Compound & Space group & Case & Functional & Remark & Result & experiment \\
\hline
Ga5AlN4Sb2 & Pmm2 & - & DFT-r2SCAN & - & minimum optical phonon frequency ω$_{min}$ at the Γ point (imaginary modes negative) -323.1 cm^-1 & - \\
tetragonal BaAl$_{4}$ & I4/mmm, No. 139 & - & DFT-r2SCAN & - & relative change in cell parameter a (%) for a relative volume change of 1% 0.36; per cent change in c-axis length for a unit-cell volume change of 1 per cent 0.27 & - \\
orthorhombic BeAl$_{2}$O$_{4}$ & Pmma, No. 51 & - & DFT-r2SCAN & - & ρ$_{calc}$ 3.69 g/cm3; cohesive energy (E$_{coh}$) 6.31 eV/atom & BeAl2O4 (chrysoberyl, Pnma): density = 3.7 g/cm³ (mineral specific gravity) \\
monoclinic Ni$_{4}$CoO$_{8}$ & C2/m, No. 12 & - & r2SCAN+U & - & elastic constant C$_{46}$ -5.1 GPa & - \\
hexagonal Hf$_{2}$PdP$_{2}$ & P6$_{3}$/mmc, No. 194 & - & DFT-r2SCAN & - & N_5d(E$_{F}$) of Hf in states/(eV·Hf atom) 0.32; N_4d(E$_{F}$) of Pd in states/(eV·Pd atom) 0.059; N_3p(E$_{F}$) of P in states/(eV·P atom) 0.035 & - \\
Ca2Pt2In & C2/c & - & DFT-r2SCAN & - & In quadrupolar coupling magnitude 161 MHz; highest In NQR frequency 26.8 MHz & - \\
rhombohedral ScGaO$_{3}$ & R$\bar{3}$, No. 148 & - & DFT-PBEsol & - & minimum optical phonon frequency ω$_{min}$ at the Γ point (imaginary modes negative) 169.5 cm^-1; direction-averaged lattice contribution to the thermal conductivity at 300 K 10.08 W/mK; κ$_{lat}$ ⊥ c at 300 K 10.11 W/mK; κ$_{L}$,c(300 K) 10.02 W/mK; κ$_{l}$,avg (300 K, no isotope scattering) 10.11 W/mK & - \\
rhombohedral Mg$_{3}$Cu$_{8}$Sn & R3m, No. 160 & - & DFT-r2SCAN & - & reflectance (λ = 450 nm) 64 %; reflectance (λ = 550 nm) 69 %; reflectance (λ = 633 nm) 68 %; reflectance (λ = 650 nm) 68 % & - \\
monoclinic CaGe$_{4}$O$_{9}$ & C2, No. 5 & p-type transport & HSE06+SOC & The holes are so heavy that they may hop rather than move in bands, which the calculation assumes & peak relaxation-time-normalized power factor at 300 K 17 ×10¹⁰ W/(m K² s); peak relaxation-time-normalized power factor at 600 K 16 ×10¹⁰ W/(m K² s); peak relaxation-time-normalized power factor at 900 K 16 ×10¹⁰ W/(m K² s) & - \\
AuTcBr6 & C2/m & - & r2SCAN+rVV10 & - & formation enthalpy -0.4 eV/atom & - \\
monoclinic S1 Se1 Sn5 Te3 & Cm & - & DFT-HSE06 & - & formation enthalpy -0.3 eV/atom & - \\
rhombohedral Mn$_{2}$FeRuO$_{6}$ & R3, No. 146 & start: r²SCAN & G0W0 from r2SCAN & - & CBM spin splitting (G0W0, r²SCAN starting point) 2.01 eV; VBM spin splitting from G0W0 with an r2SCAN starting point 0.84 eV & - \\